First-principles data

Task: estimate the DFT-r2SCAN result for WAuCuTe4 [I222, no. 23].
Answer: volume 31 Å³ per atom

Task: estimate the r²SCAN+rVV10 result for C10H14FN5O5 [P21, no. 4].
Answer: energy above hull 219 meV/atom, cohesive energy 4.69 eV/atom and density 1.66 g/cm³